- BeCu2PbTe4 in Ama2, orthorhombic: r2SCAN meta-GGA (remark: doubtful: it includes the strain energy of another functional's geometry) relative energy vs. I-4 ordering 10.86 meV per atom